Calculated properties

Within DFT (LDA), LiK2BiCl6 (space group R3) (on the lattice of LiAg2BiCl6) is found to have a calculated band gap of 3.54 eV. Within r²SCAN+rVV10, monoclinic C4H4N2OS (space group P21/c) is found to have an electron effective mass at 5° from the c axis of 1.1 mₑ, an electron eff. mass (5° off the (100) normal) of 2.7 mₑ and an electron effective mass along the b axis of 3.8 mₑ.